With r2SCAN, we obtain for cubic La12Co6Au (Im-3) a n(Au 5d) per atom summed over filled states of 9.7 and an occupied Au 5d band centre relative to EF of -4.21 eV.

With r²SCAN+U, we obtain for rhodonite (CaMn4Si5O15) a conduction-band effective mass of 0.47 mₑ.

Calculations on tetragonal Mn2IrNi3Ga2 (P-4m2) with r2SCAN yield a DOS within ~0.2 eV of EF of 0.338 states/eV per atom, a spin polarization ratio near the Fermi energy of -7.59 %, a maximum local spin moment of 3.739 μB and an orbital part of the moment on the most strongly magnetic element of 0.032 μB.

With r²SCAN+rVV10, we obtain for monoclinic AuGa5Te8 (C2) an elastic tensor component C46 of -0.2 GPa.

Calculations on tetragonal Fe3NiRh12 (P4/mmm) with r²SCAN + spin-orbit coupling yield a μ₀M_spin of 0.38 T.

Calculations on Hf4CuGaC2 (P-6m2) with r2SCAN yield an unscreened Drude plasma energy of 3.67 eV, a minimum unscreened plasma energy over polarizations of 2.29 eV, a ħω of the lowest plasmon of 17.69 eV, a Q_LSP (−ε′/ε″) at 633 nm of 0.07, a solar absorptance of an opaque sample of 46 % and a fraction of daylight transmitted by a 10-nm-thick film of 40 %.

Calculations on a pair made of H in an interstitial position and an As-on-Si substitution (H_i–As_Si) in zinc-blende SiGe (F-43m) (chemically ordered alloy) with HSE06 (remark: As_Si–H_i can rearrange into a lower defect) yield a pair binding energy (p-type limit, EF = Ev, > 0 is attractive) of -0.36 eV.

Calculations on B in an interstitial position (B_i) in amorphous LaAlO3 (mean across sites) with r2SCAN (remark: the same calculation in HSE06 failed its lab check; a learned potential made the glass) yield a transition level ε(2+/3+) measured from the VBM of 3.40 eV, a transition level ε(+/2+) measured from the VBM of 2.73 eV and a transition level ε(+/3+) measured from the VBM of 3.06 eV.

Calculations on monoclinic FrAgCu2Se2 (C2/m) with r²SCAN+rVV10 yield an electron effective mass me* along the b direction of 0.34 mₑ, an electron effective mass along a of 0.40 mₑ and an electron effective mass perpendicular to the ab plane of 3.2 mₑ.

Calculations on the cubic GaGe14As(110) surface (F-43m) with r2SCAN yield a specific surface energy of 1.08 J/m².

With r²SCAN+rVV10, we obtain for monoclinic Ca3CdBr6Cl2 (C2/m) an electric field gradient (EFG) Vzz at cadmium nuclei of -1.84 ×10²¹ V/m², an asymmetry parameter of the electric field gradient at Cd of 0.79, an electric field gradient (EFG) Vzz at chlorine nuclei of -4.85 ×10²¹ V/m², an asymmetry parameter of the electric field gradient at Cl of 0.64, a Cl quadrupolar coupling constant CQ (absolute value) of 9.58 MHz and a highest nuclear quadrupole resonance frequency of chlorine of 5.11 MHz.

With r²SCAN+D3(BJ), we obtain for monoclinic C14H20CuF12N2O2 (P2/c) (P = 1.5 GPa) a ρ_calc of 2.056 g/cc, a mean NN distance of 1.200 Å, a shortest H nearest-neighbour distance of 1.017 Å, a distance from hydrogen to the furthest atom in its first coordination sphere of 1.091 Å and a volume strain εV of -10.33 %.